Hf-Ru-Cu compound Hf4RuCu in P4/mmm, no. 123 by r2SCAN meta-GGA -> states at the Fermi level per eV per atom of its element (Hf 5d) 0.66, states at the Fermi level per eV per atom of its element (Ru 4d) 0.40, states at the Fermi level per eV per atom of its element (Cu 3d) 0.097